First-principles data

1. Ta-Mo-W compound Ta₂MoW₃ (Cmmm): SOGGA11 cell volume 200.5 Å³, number of formula units Z 2
2. CuAlSSe (I2₁2₁2₁): Hartree-Fock volume of the unit cell 367.2 Å³, number of atoms in the cell 16